DFT results

r2SCAN+U shifted to the HSE06 gap predicts that orthorhombic Fe17InO24 (#44) has a static index of refraction (electronic only) of 2.42, an electronic dielectric constant of 5.84, a real part of the complex refractive index at 589 nm of 2.20, a long-wavelength Δn of 0.130, a birefringence (λ = 589 nm) of 0.218 and an optical absorption edge at 1 μm⁻¹ (direct transitions only) of 1.37 eV.
r2SCAN+U predicts that kamchatkite KCu3O(SO4)2Cl (#62) has a principal component of the electric field gradient at the potassium site of -1.62 ×10²¹ V/m², a K quadrupolar asymmetry parameter ηQ of 0.93, a magnitude of the K quadrupole coupling constant of 2.36 MHz, a K NQR frequency ν_NQR (highest line) of 1.34 MHz, a principal component of the electric field gradient at the chlorine site of -7.99 ×10²¹ V/m² and a Cl quadrupolar asymmetry parameter ηQ of 0.32.